First-principles data

Crystal; Space group; Theory; Remark; Result
tetragonal NaK2OCl; #127; r2SCAN meta-GGA; doubtful; "unit-cell volume 240.2 Å³; number of formula units Z 2"
trigonal LiRu9; #164; r2SCAN meta-GGA; -; unit-cell volume (40 atoms) 550.4 Å³
hexagonal tungsten phosphide (WP); #187; r2SCAN meta-GGA; -; "unit-cell volume 29.01 Å³; number of formula units Z 1"
hexagonal lanthanum indate (LaInO3); #194; HSE06 hybrid DFT; -; "unit-cell volume 156.0 Å³; number of atoms in the cell 10"
trigonal RbFeTeO6; #149; r2SCAN+U; -; "unit-cell volume 141.3 Å³; number of formula units Z 1; volume per atom 15.70 Å³"
NbTaV; Imma; r2SCAN meta-GGA; -; "unit-cell volume 203.4 Å³; number of formula units Z 4; volume per atom 16.95 Å³"
BN; F-43m; B3LYP; -; "unit-cell volume 47.28 Å³; number of atoms in the cell 8"
tetragonal Ag2CdSiTe4; #121; GGA-PBEsol; -; "unit-cell volume 491.0 Å³; number of atoms in the cell 16"